Calculated properties

DFT-r2SCAN run on tetragonal Ba2Gd2O5 (P4mm) finished: theoretical non-polar reference's band gap = 2.66 eV